Calculations on the C_O–Sr_Zr center in m-zirconia with hybrid DFT (HSE06) yield a trap level E_t − E_v (-2/-4) of 3.88 eV and a trap depth E_c − E_t (-2/-4) of 1.33 eV.